{"compound": "substitutional Sc on the Ti site at the C54-TiSi2(311)/Si(111) interface", "system": "1.3·10¹⁴ at./cm²", "method": "r2SCAN", "remark": "an idealized interface; this method failed its lab check", "electron barrier [eV]": 0.23, "hole barrier [eV]": 0.55}
{"compound": "CsCl-type NdCd (110) on tetragonal SrCu2O2 (100)", "method": "r²SCAN+rVV10 with HSE06 band edges", "remark": "this method failed a lab check: a barrier's change between two metals on one substrate; 4f levels left out", "electron barrier [eV]": 0.67, "hole barrier [eV]": 2.42}
{"compound": "rhombohedral PtTe (0001) on tetragonal Si3Ge (210) [diamond structure (310)]", "method": "r²SCAN+rVV10 with HSE06 band edges", "remark": "this method failed a lab check: a barrier's change between two metals on one substrate", "electron barrier [eV]": 0.32, "hole barrier [eV]": 0.51}
{"compound": "orthorhombic NiSi (001) on orthorhombic Ca3VN3 (100)", "method": "r²SCAN+rVV10 with HSE06 band edges", "remark": "this method failed a lab check: a barrier's change between two metals on one substrate", "electron barrier [eV]": 0.826, "hole barrier [eV]": 1.08}
{"compound": "Ta2Si/Si (100) Schottky junction, with As segregated at the interface", "method": "r²SCAN with HSE06 band edges", "remark": "this method failed its lab check", "electron barrier [eV]": 0.29, "hole barrier [eV]": 0.83}
{"compound": "rhombohedral LaCuO3 (01-12) on ilmenite-type CaSnO3 (10-14)", "method": "r²SCAN+rVV10 with HSE06 band edges", "remark": "this method failed a lab check: a barrier's change between two metals on one substrate", "electron barrier [eV]": 2.35, "hole barrier [eV]": 2.45}
{"compound": "monoclinic Ni3Sn4 (20-1) on chalcopyrite CaGeN2 (110)", "method": "r²SCAN+rVV10 with HSE06 band edges", "remark": "this method failed a lab check: a barrier's change between two metals on one substrate", "electron barrier [eV]": 2.27, "hole barrier [eV]": 1.74}
{"compound": "Ti0.7Zn0.3O1.24N0.31 gate dielectric on GaN", "method": "r²SCAN with hybrid band edges", "remark": "a learned potential made the glass; this method failed a lab check: barrier for electrons", "electron barrier [eV]": 0.516}